{"formula": "Cs3Ag2Cl5", "sg": "P4/mmm", "xc": "PET-MAD-S 1.6 (machine-learned potential)", "volume of the unit cell [Å³]": 283.2, "number of formula units Z": 1}
{"formula": "monoclinic SnGeO3", "sg": "P21/c, no. 14", "xc": "rev-vdW-DF2", "volume of the unit cell (Z = 4) [Å³]": 349.3}
{"formula": "triclinic C17H17NO2S", "sg": "P-1, no. 2", "xc": "r2SCAN+rVV10", "volume of the unit cell (76 atoms) [Å³]": 689.3}
{"formula": "orthorhombic Ba2GaSn", "sg": "Amm2, no. 38", "xc": "r2SCAN meta-GGA", "volume of the unit cell (8 atoms) [Å³]": 303.8}